crystal & space group & theory & result \\
\hline
CaHfRh & P4/nmm & r²SCAN & number of electrons in occupied 5d states per Hf atom 3.0; hafnium 5d band centre (filled states only, Fermi level at zero) -2.40 eV; number of electrons in occupied 4d states per Rh atom 8.5; rhodium 4d band centre (filled states only, Fermi level at zero) -2.92 eV \\
CdPdF₆ & R3̄ & r²SCAN & number of electrons in occupied 4d states per Cd atom 9.9; DOS-weighted average of E − E_VBM over occupied Cd 4d states -5.35 eV; number of electrons in occupied 4d states per Pd atom 7.5; DOS-weighted average of E − E_VBM over occupied Pd 4d states -3.24 eV; number of electrons in occupied 2p states per F atom 5.6; DOS-weighted average of E − E_VBM over occupied F 2p states -2.65 eV \\
La5CrPb3 & P-62m & r²SCAN & number of electrons in occupied 6s states per Pb atom 1.5; lead 6s band centre (filled states only, Fermi level at zero) -8.38 eV; number of electrons in occupied 6p states per Pb atom 2.9; lead 6p band centre (filled states only, Fermi level at zero) -1.61 eV \\
EuNiIn₄ & Cmcm & r²SCAN & number of electrons in occupied 5d states per Eu atom 1.9; europium 5d band centre (filled states only, Fermi level at zero) -2.68 eV; number of electrons in occupied 4f states per Eu atom 6.8; europium 4f band centre (filled states only, Fermi level at zero) -0.45 eV; number of electrons in occupied 3d states per Ni atom 8.9; nickel 3d band centre (filled states only, Fermi level at zero) -1.77 eV \\